Simulation summary

AlO8ScTa2 in No. 3 / HSE06+BSE / binding energy of the lowest direct exciton: 0.693 eV / energy of the lowest bright exciton: 4.852 eV / reflectance at 589 nm: 14.66 % / refractive index at 589 nm: 2.241